r²SCAN run on CsF₈GaPb₂ (P1̄, no. 2) finished: ΔE_hull = 41 meV/atom, E_coh = 4.10 eV per atom, mass per unit volume = 6.29 g/cm^3, formation energy with SOC = -2.694 eV per atom
r2SCAN+U run on FeLa₂O₆Zn (R3̄, no. 148), at a temperature of 300 K finished: a-axis lattice thermal conductivity = 1.8 W/(m K), κ_lat (b axis) = 1.8 W/(m K), lattice thermal conductivity along [001] = 1.9 W/(m K)
r2SCAN+rVV10 run on MgGaAlTe2Se2 (C2) finished: second-order elastic constant C11 = 74.2 GPa, second-order elastic constant C12 = 31.1 GPa, second-order elastic constant C13 = 14.7 GPa, second-order elastic constant C22 = 47.5 GPa, second-order elastic constant C23 = 30.0 GPa, second-order elastic constant C33 = 56.8 GPa
r2SCAN+rVV10 run on AsBaCa₂Sb (P4mm, no. 99) finished: As 4s orbital occupancy per atom = 1.8, mean energy of the filled arsenic 4s states measured from the valence band edge = -8.97 eV, As 4p orbital occupancy per atom = 5.0, mean energy of the filled arsenic 4p states measured from the valence band edge = -0.84 eV